compound  space group  system  method  result
delafossite CuScO2  No. 166  valence-band holes  r2SCAN+SOC  Seebeck coefficient at 300 K and a carrier concentration of 1e+18 cm⁻³ 797 μV K⁻¹; Seebeck coefficient at 300 K and a carrier concentration of 1e+19 cm⁻³ 598 μV K⁻¹; Seebeck coefficient at 300 K and a carrier concentration of 1e+20 cm⁻³ 400 μV K⁻¹; Seebeck coefficient at 300 K and a carrier concentration of 1e+21 cm⁻³ 206 μV K⁻¹
Y2ScPt7P3  I-4m2  -  r2SCAN  interband ε2 at 3 eV 12; interband ε2 at 5 eV 9.4
K4HgSb2  No. 166  calculated at 300 K  r2SCAN+rVV10  cutoff frequency for 50% of the phonon heat transport 23 cm^-1; cutoff frequency for 90% of the phonon heat transport 53 cm^-1
Cs2CrPu3O12  C2/m  -  r2SCAN+U  absolute value of the nuclear quadrupole coupling constant of chromium 8.26 MHz; highest ν_NQR(Cr) 4.18 MHz
BeZnSi2P4  No. 82  -  r2SCAN  ΔEf -0.42 eV per atom
ScSBr  Pmmn  -  r2SCAN+rVV10  Sc-site Vzz 0.45 ×10²¹ V/m²; EFG asymmetry parameter η at the Sc site 0.69; absolute value of the nuclear quadrupole coupling constant of scandium 2.40 MHz; highest ν_NQR(Sc) 0.488 MHz; S-site Vzz 1.24 ×10²¹ V/m²; EFG asymmetry parameter η at the S site 0.59
Ag2Al2Te3S  No. 5  S_Al  HSE06  transition level ε(-/2-) measured from the VBM 1.50 eV; transition level ε(-/2-) measured down from the CBM 0.65 eV; transition level ε(2-/3-) measured from the VBM 1.74 eV; transition level ε(2-/3-) measured down from the CBM 0.41 eV
Pm-3m ThTe(100) on P63/mcm Sc5Ge3(10-10)  -  -  r2SCAN+rVV10  work of separation 2.61 J m⁻²; closest atomic contact across the interface 2.86 Å; work function of ThTe minus that of Sc5Ge3 -0.624 eV